r2SCAN meta-GGA run on Na2Ga2O3 (sodium gallium oxide) [C2/m] finished: electron effective mass for density of states calculations = 0.35 m_e, conduction-band effective DOS at 300 K = 5.2e+18 cm^-3, energy offset of the second conduction band from the first = 1.83 eV, effective hole mass = 1.7 m_e, hole DOS mass m_dh = 7.6 m_e, effective density of states for holes at T = 300 K = 5.3e+20 cm^-3
r2SCAN meta-GGA run on ordered AgBr0.2I0.8 [I4/mmm], biaxial ε_∥ = +1%, (110) plane finished: strain component in the direction normal to (110) = -1.001 %
DFT (PBEsol) run on La-Ag-Cu-Ga compound LaAgCuGa3 [P-6m2] finished: frequency of the lowest Γ-point optical mode (negative values denote imaginary frequencies) = 54.41 cm⁻¹, e-ph resistivity at 300 K (I ∥ ab) = 20.86 μΩ-cm, e-ph resistivity at 300 K (I ∥ c) = 18.26 μΩ-cm, dimensionless electron–phonon coupling λ_el-ph = 0.442, mean free path of electrons at 300 K = 7.937 nm
DFT (PBEsol) run on HfPd5Cu2 [C2/m], neutral Hf vacancy, 32-atom cell, from the pure elements finished: defect formation energy = 5.34 eV
r2SCAN meta-GGA run on blue gold (AuIn2) finished: transverse sound velocity = 1.47 km s⁻¹
HSE06 hybrid DFT run on Zr4BN3 [Pm-3m], at 6 GPa finished: calculated energy band gap = 0.00 eV
r2SCAN meta-GGA run on CsGdCr2O8 (cesium gadolinium chromium oxide) [P-3m1] finished: net magnetization = 0.00 μ_B/atom
r2SCAN meta-GGA run on CdZn3S4 [P-43m], (210) surface, ending in Cd (out of CdZn) over S, half a plane of Zn and S, from the bulk band edges finished: VBM depth below vacuum = 5.65 eV
r2SCAN meta-GGA run on Ba4SrAu2O8 [I4/mmm] finished: ion-clamped dielectric constant = 4.45, ionic dielectric constant ε_ion = 17.8, refractive index n = 2.11, optical anisotropy Δn = 0.152, sub-gap reflectivity R = 0.127, electronic polarisability = 32.7 Å³ per formula unit
r2SCAN meta-GGA run on La-Pd-Cu compound LaPd9Cu3 [C2/m] finished: average volume per atom = 15.6 Å³ per atom
r2SCAN+rVV10 run on C13H8Br3CuN2O [Pc] finished: bulk modulus B_0 = 16 GPa
r2SCAN with HSE06's shift run on glassy ZnGaSnInOx (Zn:Ga:Sn:In = 57:22:12:9) (remark: a learned potential made the glass) finished: index of refraction (n) for 633 nm light = 2.040